r²SCAN+rVV10 predicts that Cmcm YGe3(001) on R-3m RbHoSe2(0001) has a minimum atom–atom distance between film and substrate of 3.66 Å and an interface dipole potential step ΔV of 2.44 eV.
r²SCAN+rVV10 gives TlInF2 [P4mm] an energy above hull (E_hull) of 44 meV atom⁻¹, an E_coh per atom of 3.59 eV per atom, a density ρ of 7.35 g cm⁻³ and a DFT+SOC formation energy of -1.856 eV per atom.
DFT (r2SCAN) gives Ba₅Ag₄In [P4/mmm] a mean Ba Bader volume of 30.5 Å³, a mean Ag Bader volume of 37.9 Å³ and a mean In Bader volume of 44.9 Å³.
DFT (r2SCAN) gives E-type Eu₂Si₂O₇ [Pnma] a volume of 13.4 A^3/atom.
r²SCAN+SOC predicts that the ordered Ta₀.₅Nb₀.₅C(001) surface [I4₁/amd] (11.1 Å film) (remark: doubtful: it includes the strain energy of another functional's geometry) has a surface energy per unit area of 1.60 J m⁻².
DFT (r2SCAN) gives MgCrIn₅ [P4/mmm] a L* of 88, an a* of 1, a yellowness (b*) of -1 and a chroma C* of 1.
r²SCAN+rVV10 gives Y2Bi2O [C2/m] a mean Bader effective charge Q_B of Y of 1.84 e, a mean Bader effective charge Q_B of Bi of -1.11 e and a mean Bader effective charge Q_B of O of -1.47 e.
r²SCAN+rVV10 predicts that Sr₆SbAs₂I₃ [C2/m] has a zz component of the Sb electric-field-gradient tensor in its principal axis system of 5.14 ×10²¹ V/m², an EFG asymmetry parameter η at the Sb site of 0.01, a Sb NQCC (absolute value) of 67.5 MHz, a highest zero-field quadrupole resonance frequency of the Sb nuclei of 20.3 MHz, a zz component of the As electric-field-gradient tensor in its principal axis system of 3.77 ×10²¹ V/m² and an EFG asymmetry parameter η at the As site of 0.01.
DFT (r2SCAN) gives ZrTi₂Al₂ [P4/mbm] a volume of 18.0 A^3/atom.
DFT (r2SCAN) gives RhPtGe₂ [Pmn2₁] a G of 81.2 GPa, an elastic modulus of 211 GPa, a Poisson's ratio of 0.30, a density ρ of 11.7 g cm⁻³, a hydrostatic bulk modulus of 170 GPa and a universal anisotropy of 0.18.
DFT (r2SCAN) gives La₂ThS₅ [Pnma] (at 300 K) a heat-carrier mean free path (median) of 45 nm, a median phonon group velocity (heat-carrying modes) of 2.3 km s⁻¹ and a median relaxation time of heat-carrying phonons of 16 ps.
DFT (r2SCAN) gives Ba₃LaNb₂O₉ [P3̄m1] a 5p orbital population per Ba atom (occupied states) of 5.9, an E_F-referenced center of mass of the occupied Ba 5p partial DOS of -14.44 eV, a 5d orbital population per La atom (occupied states) of 1.3, an E_F-referenced center of mass of the occupied La 5d partial DOS of -5.57 eV, a 4f orbital population per La atom (occupied states) of 0.3 and an E_F-referenced center of mass of the occupied La 4f partial DOS of -4.77 eV.
rSCAN gives Re2S2TeSe [Imm2] (1 + 1 superlattice) (remark: doubtful: it includes the strain energy of another functional's geometry) an E_f of -0.49 eV per atom.
DFT (r2SCAN) predicts that Fr₃Mn₂O₈ [R3̄m] has an average spin moment per Mn atom including induced moments of 0.50 Bohr magnetons.
PET-OMat-S (machine-learned potential) predicts that ferroelectric LiTaO₃ (+3% uniaxial strain along [0001]) has a lowest optical-branch frequency at the BZ center (negative for an imaginary mode) of 136.3 1/cm, a mean κ_lat (T = 300 K) of 4.697 W m-1 K-1, a lattice thermal conductivity perpendicular to the c axis at 300 K of 4.296 W m-1 K-1, a lattice contribution to the c-axis thermal conductivity at 300 K of 5.499 W m-1 K-1 and a lattice thermal conductivity (κ_xx + κ_yy + κ_zz)/3 at 300 K with one isotope per element of 4.704 W m-1 K-1. In experiments on unstrained LiTaO3 (R3c), the thermal conductivity is 4.4 W/(m K) (298 K) and the thermal conductivity is 4.2 W/(m K) (single crystal). In experiments on unstrained LiTaO3 (trigonal, R3c), the thermal conductivity is 4.4 W/(m K).
DFT (r2SCAN) predicts that Ti₃CPN [P3̄m1] has an electronic DOS at the Fermi energy of 0.22 per eV per atom.